KPr(SO4)2 (P-1, no. 2)
functional: DFT-r2SCAN
elastic constant (C24): -8.8 GPa
elastic constant (C25): -2.2 GPa
elastic constant (C26): 6.8 GPa
elastic constant (C34): -8.4 GPa
elastic constant (C35): -4.3 GPa
elastic constant (C36): -2.8 GPa

InGa2TiBr6 (P-1, no. 2)
functional: r²SCAN+U+rVV10 shifted to the HSE06 gap
refractive index at 589 nm (at 38° from a): 2.58
refractive index at 589 nm (at 51° from b): 3.26
refractive index at 589 nm (at 19° from c): 2.98

PbS2 (lead(IV) sulfide) (I4/mcm, no. 140)
functional: GW (G₀W₀@HSE06)
calculated band gap: 0.84 eV

Mg2SBr2 (P-3m1)
functional: r²SCAN+rVV10
hole mass (in the ab plane): 1.5 m_e
hole mass (along c): 5.7 m_e

amorphous Hf0.6Si0.4O2 on 4H-SiC
functional: dielectric-dependent PBE0
remark: a learned potential made the glass
calculated insulator gap: 7.37 eV

Sr2PdH4 (Pnma, no. 62)
functional: DFT-HSE06
electronic permittivity: 5.58
refractive index: 2.36
birefringence: 0.049
reflectance below the gap: 0.164
electronic polarisability: 14.6 Å³ per formula unit

Zn3V2O8 (zinc orthovanadate) (Cmce, no. 64)
functional: DFT-r2SCAN
nearest neighbours (V–O): 1.70 Å
nearest neighbours (Zn–O): 2.01 Å

LaPtGa2Si (I4mm, no. 107)
functional: DFT-r2SCAN
colour CIELAB (L*): 79
colour CIELAB (a*): 0.00
colour CIELAB (b*): 4
colour CIELAB (C*): 4

La2TiIr3P4 (P-4m2)
functional: DFT-r2SCAN
states at Fermi level with spin-orbit coupling: 0.26 per eV per atom
cohesive energy with spin-orbit coupling: 5.71 eV/atom

amorphous Al25Hf12.5O62.5, substitutional iron impurity at the aluminum site, average over sites
functional: DFT-r2SCAN
remark: the same calculation in HSE06 failed its lab check; a learned potential made the glass
transition level above valence band (+1/0): 0.72 eV
transition level above valence band (0/-1): 3.00 eV
transition level above valence band (-1/-2): 4.25 eV

2H delafossite copper aluminum oxide, hydrogen in an interstitial position, growth conditions giving the lowest defect formation energy
functional: r²SCAN with HSE06 band edges
formation energy with Fermi level in mid gap: 1.83 eV

VSiF7 (P-1, no. 2)
functional: r²SCAN+U+rVV10
volume: 13.6 Å³ per atom

amorphous Si45N55 (density 2.986 g/cm³)
functional: r²SCAN+rVV10
remark: a learned potential made the glass
Young's modulus: 272.137 GPa
mean coordination: 3.457
mean bond length: 1.780 Å
formation energy: -1.020 eV/atom
pressure: -5.241 GPa

BaAg2S2 (P-3m1, no. 164), hole carriers
functional: r²SCAN+SOC
Seebeck coefficient at 900 K (doping 1e+18 per cm³): 772 μV/K
Seebeck coefficient at 900 K (doping 1e+19 per cm³): 576 μV/K
Seebeck coefficient at 900 K (doping 1e+20 per cm³): 380 μV/K
Seebeck coefficient at 900 K (doping 1e+21 per cm³): 200 μV/K

SrSbS3 (Pnma)
functional: DFT-r2SCAN
mean interband ε2 from 800 to 2500 nm: 7.4

Sr2NiFeO6 (Fm-3m, no. 225)
functional: r²SCAN+U
log moment slope with log volume: 0.73
hydrostatic bulk modulus: 149 GPa